Simulation summary

Sc2Ir5GeB2 [P4/mbm] / DFT (r2SCAN) / principal EFG component V_zz at the Sc site: 2.04 ×10²¹ V/m² / EFG asymmetry (Sc): 0.27 / magnitude of the Sc quadrupole coupling constant: 10.8 MHz / highest-frequency Sc NQR line: 2.31 MHz / principal EFG component V_zz at the Ge site: 4.78 ×10²¹ V/m² / EFG asymmetry (Ge): 0.00
Au3CuCa3 [#12] / DFT (r2SCAN) / principal EFG component V_zz at the Cu site: 2.78 ×10²¹ V/m² / EFG asymmetry (Cu): 0.10 / magnitude of the Cu quadrupole coupling constant: 14.8 MHz / highest-frequency Cu NQR line: 7.40 MHz
ScLa3Na4Te8 [#166] / r2SCAN+rVV10 / principal EFG component V_zz at the La site: 2.40 ×10²¹ V/m² / EFG asymmetry (La): 0.18 / magnitude of the La quadrupole coupling constant: 11.9 MHz / highest-frequency La NQR line: 2.55 MHz / principal EFG component V_zz at the Sc site: -0.22 ×10²¹ V/m² / EFG asymmetry (Sc): 0.00
In4Rh5Ti [#123] / DFT (r2SCAN) / principal EFG component V_zz at the Ti site: 2.03 ×10²¹ V/m² / EFG asymmetry (Ti): 0.00 / magnitude of the Ti quadrupole coupling constant: 12.1 MHz / highest-frequency Ti NQR line: 2.60 MHz
Y8SiTe4Se3 [#166] / r2SCAN+rVV10 / principal EFG component V_zz at the Si site: 0.06 ×10²¹ V/m² / EFG asymmetry (Si): 0.00 / principal EFG component V_zz at the Se site: 1.51 ×10²¹ V/m² / EFG asymmetry (Se): 0.33
Mo2YLaSi2C [#8] / DFT (r2SCAN) / principal EFG component V_zz at the C site: -2.96 ×10²¹ V/m² / EFG asymmetry (C): 0.57
GaMnCo2 [#123] / DFT (r2SCAN) / principal EFG component V_zz at the Co site: 2.82 ×10²¹ V/m² / EFG asymmetry (Co): 0.57 / magnitude of the Co quadrupole coupling constant: 28.6 MHz / highest-frequency Co NQR line: 5.92 MHz / principal EFG component V_zz at the Mn site: -2.14 ×10²¹ V/m² / EFG asymmetry (Mn): 0.00
YPb2KI8 [#10] / r2SCAN+rVV10 / principal EFG component V_zz at the Y site: 1.83 ×10²¹ V/m² / EFG asymmetry (Y): 0.70
CoMnB2 [#26] / DFT (r2SCAN) / principal EFG component V_zz at the Mn site: -1.26 ×10²¹ V/m² / EFG asymmetry (Mn): 0.77 / magnitude of the Mn quadrupole coupling constant: 10.0 MHz / highest-frequency Mn NQR line: 2.75 MHz / principal EFG component V_zz at the Co site: -1.90 ×10²¹ V/m² / EFG asymmetry (Co): 0.65
RhPdSb [P4/nmm] / DFT (r2SCAN) / principal EFG component V_zz at the Rh site: 2.33 ×10²¹ V/m² / EFG asymmetry (Rh): 0.00 / principal EFG component V_zz at the Pd site: -5.13 ×10²¹ V/m² / EFG asymmetry (Pd): 0.00 / magnitude of the Pd quadrupole coupling constant: 81.9 MHz / highest-frequency Pd NQR line: 24.6 MHz
MoKCsBr6 [#149] / r2SCAN+U+rVV10 / principal EFG component V_zz at the Cs site: -0.36 ×10²¹ V/m² / EFG asymmetry (Cs): 0.00 / magnitude of the Cs quadrupole coupling constant: 0.030 MHz / highest-frequency Cs NQR line: 0.006 MHz / principal EFG component V_zz at the K site: 1.19 ×10²¹ V/m² / EFG asymmetry (K): 0.00
Ta2InF11 [#72] / DFT (r2SCAN) / principal EFG component V_zz at the In site: 1.79 ×10²¹ V/m² / EFG asymmetry (In): 0.98 / magnitude of the In quadrupole coupling constant: 33.3 MHz / highest-frequency In NQR line: 5.10 MHz / principal EFG component V_zz at the Ta site: 47.1 ×10²¹ V/m² / EFG asymmetry (Ta): 0.54
BiRhLa [#62] / DFT (r2SCAN) / principal EFG component V_zz at the Bi site: 16.2 ×10²¹ V/m² / EFG asymmetry (Bi): 0.03 / magnitude of the Bi quadrupole coupling constant: 165 MHz / highest-frequency Bi NQR line: 27.6 MHz
CsOCN [#46] / DFT (r2SCAN) / principal EFG component V_zz at the O site: 11.3 ×10²¹ V/m² / EFG asymmetry (O): 0.01 / magnitude of the O quadrupole coupling constant: 7.00 MHz / highest-frequency O NQR line: 2.10 MHz / principal EFG component V_zz at the N site: -1.42 ×10²¹ V/m² / EFG asymmetry (N): 0.27
Al12IrY4 [#229] / DFT (r2SCAN) / principal EFG component V_zz at the Y site: 4.02 ×10²¹ V/m² / EFG asymmetry (Y): 0.00 / principal EFG component V_zz at the Ir site: 0.00 ×10²¹ V/m²
hexagonal CoS / DFT (r2SCAN) / principal EFG component V_zz at the Co site: -1.90 ×10²¹ V/m² / EFG asymmetry (Co): 0.80 / magnitude of the Co quadrupole coupling constant: 19.3 MHz / highest-frequency Co NQR line: 3.85 MHz / principal EFG component V_zz at the S site: -2.10 ×10²¹ V/m² / EFG asymmetry (S): 0.69
La6Sb3TeSe2 [#12] / r2SCAN+rVV10 / principal EFG component V_zz at the Te site: -3.23 ×10²¹ V/m² / EFG asymmetry (Te): 0.61 / principal EFG component V_zz at the Se site: -1.91 ×10²¹ V/m² / EFG asymmetry (Se): 0.50
Al5InBa5 [#187] / DFT (r2SCAN) / principal EFG component V_zz at the In site: -4.43 ×10²¹ V/m² / EFG asymmetry (In): 0.00 / magnitude of the In quadrupole coupling constant: 82.6 MHz / highest-frequency In NQR line: 13.8 MHz
AuCa2N [#166] / DFT (r2SCAN) / principal EFG component V_zz at the Ca site: 1.63 ×10²¹ V/m² / EFG asymmetry (Ca): 0.00 / magnitude of the Ca quadrupole coupling constant: 1.60 MHz / highest-frequency Ca NQR line: 0.344 MHz / principal EFG component V_zz at the N site: 1.58 ×10²¹ V/m² / EFG asymmetry (N): 0.00
Ba2Pd4Bi3Sb [P-4m2] / r2SCAN+rVV10 / principal EFG component V_zz at the Ba site: 0.31 ×10²¹ V/m² / EFG asymmetry (Ba): 0.91 / magnitude of the Ba quadrupole coupling constant: 1.77 MHz / highest-frequency Ba NQR line: 0.997 MHz / principal EFG component V_zz at the Sb site: -17.7 ×10²¹ V/m² / EFG asymmetry (Sb): 0.00
Ti2Mn2RhIrGe2 [P-4m2] / DFT (r2SCAN) / principal EFG component V_zz at the Ge site: 0.33 ×10²¹ V/m² / EFG asymmetry (Ge): 0.99 / magnitude of the Ge quadrupole coupling constant: 1.57 MHz / highest-frequency Ge NQR line: 0.239 MHz
Cu2SrRaO4 [#123] / r2SCAN+U / principal EFG component V_zz at the Ra site: -63.2 ×10²¹ V/m² / EFG asymmetry (Ra): 0.00 / principal EFG component V_zz at the Sr site: -5.74 ×10²¹ V/m² / EFG asymmetry (Sr): 0.00 / magnitude of the Sr quadrupole coupling constant: 42.3 MHz / highest-frequency Sr NQR line: 7.05 MHz
AgKSe [#129] / r2SCAN+rVV10 / principal EFG component V_zz at the K site: 0.45 ×10²¹ V/m² / EFG asymmetry (K): 0.00 / magnitude of the K quadrupole coupling constant: 0.649 MHz / highest-frequency K NQR line: 0.325 MHz / principal EFG component V_zz at the Ag site: -0.011 ×10²¹ V/m² / EFG asymmetry (Ag): 0.00
Ag2Pd2Ca5 [#64] / DFT (r2SCAN) / principal EFG component V_zz at the Pd site: -6.13 ×10²¹ V/m² / EFG asymmetry (Pd): 0.14 / magnitude of the Pd quadrupole coupling constant: 97.8 MHz / highest-frequency Pd NQR line: 29.2 MHz / principal EFG component V_zz at the Ag site: -1.06 ×10²¹ V/m² / EFG asymmetry (Ag): 0.32
RhCa2Na3O6 [#12] / DFT (r2SCAN) / principal EFG component V_zz at the Ca site: 2.53 ×10²¹ V/m² / EFG asymmetry (Ca): 0.01 / magnitude of the Ca quadrupole coupling constant: 2.50 MHz / highest-frequency Ca NQR line: 0.536 MHz / principal EFG component V_zz at the Rh site: 13.3 ×10²¹ V/m² / EFG asymmetry (Rh): 0.04
Sc3MgCu2 [P4/mmm] / DFT (r2SCAN) / principal EFG component V_zz at the Mg site: -0.52 ×10²¹ V/m² / EFG asymmetry (Mg): 0.00 / magnitude of the Mg quadrupole coupling constant: 2.52 MHz / highest-frequency Mg NQR line: 0.757 MHz / principal EFG component V_zz at the Cu site: 0.32 ×10²¹ V/m² / EFG asymmetry (Cu): 0.00
Cu9Mg2Ho [#194] / DFT (r2SCAN) / principal EFG component V_zz at the Mg site: 0.04 ×10²¹ V/m² / EFG asymmetry (Mg): 0.00 / magnitude of the Mg quadrupole coupling constant: 0.207 MHz / highest-frequency Mg NQR line: 0.062 MHz
NbNiSi2 [P4/nmm] / DFT (r2SCAN) / principal EFG component V_zz at the Nb site: -3.47 ×10²¹ V/m² / EFG asymmetry (Nb): 0.00 / magnitude of the Nb quadrupole coupling constant: 26.9 MHz / highest-frequency Nb NQR line: 4.48 MHz / principal EFG component V_zz at the Ni site: 1.82 ×10²¹ V/m² / EFG asymmetry (Ni): 0.00
AgAlO2 [I-42d] / DFT (r2SCAN) / principal EFG component V_zz at the O site: -1.72 ×10²¹ V/m² / EFG asymmetry (O): 0.36 / magnitude of the O quadrupole coupling constant: 1.07 MHz / highest-frequency O NQR line: 0.312 MHz
Pt6Sn2B [C2/m] / DFT (r2SCAN) / principal EFG component V_zz at the Sn site: 5.87 ×10²¹ V/m² / EFG asymmetry (Sn): 0.70 / principal EFG component V_zz at the B site: 2.00 ×10²¹ V/m² / EFG asymmetry (B): 0.17 / magnitude of the B quadrupole coupling constant: 1.96 MHz / highest-frequency B NQR line: 0.987 MHz
NiF3 [#148] / r2SCAN+U / principal EFG component V_zz at the F site: 22.8 ×10²¹ V/m² / EFG asymmetry (F): 0.28
Ag2LiF4 [#70] / DFT (r2SCAN) / principal EFG component V_zz at the F site: 8.18 ×10²¹ V/m² / EFG asymmetry (F): 0.49